Calculated properties

* α-quartz GeO$_{2}$, migration of the nickel interstitial, q = +2, unpaired electrons: 2: HSE06 (remark: this method missed its lab check) migration barrier (along [0 0 1]) 0.13 eV